DFT results

orthorhombic InNaK2P2 (Ibam, orthorhombic)
functional: r2SCAN+rVV10
ΔHf: -0.6 eV/atom

hexagonal LuNaGe (P63/mmc, hexagonal)
functional: r2SCAN
ΔHf: -0.5 eV/atom

monoclinic Al4PAsBiSb (Pm, monoclinic)
functional: LDA
remark: doubtful: it includes the strain energy of another functional's geometry
ΔHf: -0.2 eV/atom

rhombohedral In3BAsSb3 (R3m, rhombohedral)
functional: PBEsol
ΔHf: 0.2 eV/atom

HfSn2PtS8 (C2/m)
functional: PBEsol
ΔHf: -0.7 eV/atom

cubic RhNb15 (Pm-3m, cubic)
functional: r2SCAN
ΔHf: -0.1 eV/atom

tetragonal ordered Nb4Al0.5Ga0.5Ge (P422, tetragonal)
functional: r2SCAN+SOC
ΔHf: -0.4 eV/atom

LuScNAs (P2/m), 1 + 1 superlattice
functional: HSE06
remark: doubtful: it includes the strain energy of another functional's geometry
ΔHf: -1.6 eV/atom